## LaCaSr₂Te₄ (space group P2/m, no. 10)
r2SCAN+rVV10 results
44 component of the elastic stiffness tensor in Voigt notation: 38.1 GPa
55 component of the elastic stiffness tensor in Voigt notation: 37.0 GPa
66 component of the elastic stiffness tensor in Voigt notation: 27.0 GPa
15 component of the elastic stiffness tensor in Voigt notation: -14.6 GPa
25 component of the elastic stiffness tensor in Voigt notation: 15.3 GPa
35 component of the elastic stiffness tensor in Voigt notation: -0.1 GPa

## SnCrMnO₆ (space group P4₂nm, no. 102)
r2SCAN+U shifted to the HSE06 gap results
static refractive index n(0): 2.52
electronic dielectric constant: 6.34
refractive index at 589 nm: 2.82
optical birefringence (λ → ∞): 0.039
optical anisotropy Δn (589 nm): 0.001
direct absorption onset at α = 1 μm⁻¹: 2.31 eV

## LaPtGa (space group Pnma)
r²SCAN results
average Bader volume of La: 21.2 Å^3
average Bader volume of Pt: 26.6 Å^3
average Bader volume of Ga: 16.9 Å^3

## RhMg₂Ca₃ (space group C2/c, no. 15)
r²SCAN results
Re(ε) at 633 nm: -6.6
Im(ε) at 633 nm: 11

## GdLiS₂ (space group R-3m, no. 166)
HSE06 results
ω_max(Γ) in HSE06 without LO-TO splitting: 285 1/cm
HSE06 differential Raman cross section per unit volume of the most intense peak above 50 cm⁻¹: 342.5 10⁻⁹ per cm and steradian
total Raman dS/dΩ (HSE06, non-LO modes with ω > 50 cm⁻¹): 611.9 10⁻⁹ per cm and steradian
HSE06 area fraction of the strongest peak in the Raman spectrum: 56 %

## Ga₂GeB₂O₈ (space group P2₁/c, no. 14)
r²SCAN results
B0: 193 GPa

## CrB-type YGe, uniaxially strained by -2.4% along [100]
optB88-vdW results
lowest q = 0 optical phonon frequency ν_opt (minus sign if imaginary): 91.33 1/cm

## EuHfB₂O₆ (space group R-3, no. 148)
HSE06 results
calculated minimum direct band gap: 3.37 eV
calculated band-gap energy (incl. SOC): 3.07 eV

## a-HfO₂/largely disordered Ti₃Ba interface, interfacial oxygen 7 nm⁻²
r²SCAN results
remark: a learned potential made the glass
metal work function after separation from the dielectric: 2.587 eV

## orthorhombic silicon diarsenide, P substituting for As (P_As), 4g (0.17, 0.29, 0), in the defect's most favourable growth limit
r2SCAN+rVV10 with HSE06 band edges results
E_f(q = 0, EF = E_VBM): -0.05 eV

## Fe₂MnCrN (space group P4/mmm, no. 123)
r²SCAN results
interband ε2 at 0.5 eV: 32
interband ε2 at 0.75 eV: 18
interband ε2 at 1 eV: 21
interband ε2 at 1.25 eV: 23
interband ε2 at 1.5 eV: 18
interband ε2 at 2 eV: 19

## β-ditin pyrophosphate
r²SCAN results
maximum phonon frequency: 1205 1/cm
maximum ωLO(Γ): 1205 1/cm
first moment of the normalized phonon density of states: 451 1/cm
Debye characteristic temperature from the first moment of the phonon spectrum: 865 K
widest phononic band gap: 151 1/cm
energy of zero-point lattice vibrations: 83.8 meV per atom